## Au3SnSb3 (P-1), Sn-119 Moessbauer spectrometry
r²SCAN+rVV10 results
Sn Mössbauer isomer shift with respect to CaSnO3 or SnO2: 2.63 mm/s
Sn quadrupole splitting: 0.72 mm/s
V_zz at the Sn nucleus: -8.45 ×10²¹ V/m²
EFG asymmetry parameter η at the Sn site: 0.38